Calculated properties

Fe-Pd-Ag-Au compound FePdAgAu (space group P4mm) / r2SCAN / EFG tensor eigenvalue Vzz for Fe 5.13 ×10²¹ V/m² / quadrupole asymmetry parameter for iron 0.00 / EFG tensor eigenvalue Vzz for Pd 4.19 ×10²¹ V/m² / quadrupole asymmetry parameter for palladium 0.00 / absolute value of eQV_zz/h at the palladium nucleus 66.8 MHz / highest-frequency Pd NQR line 20.0 MHz
BaAg3Te3 (space group P63/m) / r2SCAN+rVV10 / EFG tensor eigenvalue Vzz for Te -20.2 ×10²¹ V/m² / quadrupole asymmetry parameter for tellurium 0.82